Simulation summary

r2SCAN meta-GGA gives H<sub>i</sub> in CaF2-type CoSi<sub>2</sub> a binding energy of a single interstitial H atom of -0.89 eV, a partial atomic volume of a single added H atom of 2.8 Å3 and a change in the cell's net magnetic moment due to a single hydrogen interstitial of 0.00 μ_B.
r²SCAN+rVV10 predicts that pyrochlore V<sub>2</sub>Y<sub>2</sub>O<sub>7</sub> has a formation energy per atom of -3.31 eV atom⁻¹.
r2SCAN meta-GGA predicts that AlGa<sub>2</sub>Ir (Cmcm) has a number of electrons in occupied 5d states per Ir atom of 8.1, a centre of gravity of the occupied Ir 5d states with respect to the Fermi energy of -3.34 eV, a number of electrons in occupied 4s states per Ga atom of 1.0, a centre of gravity of the occupied Ga 4s states with respect to the Fermi energy of -6.87 eV, a number of electrons in occupied 4p states per Ga atom of 2.1 and a centre of gravity of the occupied Ga 4p states with respect to the Fermi energy of -4.21 eV.
r²SCAN+rVV10 with HSE06 band edges predicts that Se<sub>Br</sub> in PrOBr (P4/nmm) has a full width at half maximum of the emission band at 300 K for electron capture at charge 0 of 0.49 eV.
r2SCAN meta-GGA predicts that PtCo<sub>2</sub>FeN (P4/mmm) has a magnetic moment at the Fe site of 2.81 μ_B, a magnetic moment at the Co site of 1.61 μ_B, a magnetic moment at the Pt site of 0.38 μ_B and a magnetic moment at the N site of 0.08 μ_B.
r2SCAN meta-GGA predicts that Zr6CuSb2 (P-62m) has an elastic stiffness constant C<sub>11</sub> of 213 GPa, an elastic stiffness constant C<sub>12</sub> of 80.5 GPa, an elastic stiffness constant C<sub>13</sub> of 80.0 GPa, an elastic stiffness constant C<sub>33</sub> of 167 GPa and an elastic stiffness constant C<sub>44</sub> of 77.1 GPa.
r2SCAN meta-GGA predicts that InCoZr (Pmma) has a magnetic moment of 0.00 Bohr magnetons per atom.
r²SCAN+U and HSE06 gives LiTiP2O7 (P21) a frequency of the most intense IR-active phonon of 1079 cm⁻¹, an integrated molar absorption coefficient of the strongest IR band of 1374 km/mol, a total infrared absorption intensity of 9661 km/mol and a wavenumber of the highest-lying longitudinal polar phonon of 1249 cm⁻¹.
r²SCAN+rVV10 gives cubic RbAu(110) deposited on cubic CaSe(100) a work of separation (WoS) of 0.43 J/m², a closest atomic contact across the interface of 3.15 angstrom and a dipole-induced potential shift at the interface of -0.57 eV.
r²SCAN+rVV10 with HSE06 band edges gives P21/m HfSe3(101) on I-42m Cu2CdGeTe4(103) a hole barrier from HfSe<sub>3</sub> into Cu<sub>2</sub>CdGeTe<sub>4</sub> of -0.406 eV and an electron barrier from Cu<sub>2</sub>CdGeTe<sub>4</sub> into HfSe<sub>3</sub> of -0.104 eV.
r²SCAN+rVV10 predicts that I222 Ag2BaSnSe4(010) on R-3m KHoS2(0001) has a work of separation (WoS) of 0.250 J/m², a closest atomic contact across the interface of 3.32 angstrom and a dipole-induced potential shift at the interface of 2.13 eV.
vdW-DF-C09 predicts that CaLaZnCu (P3m1) has a mean density of states in a window of roughly ±0.2 eV centred on E<sub>F</sub> of 0.845 states/eV per atom.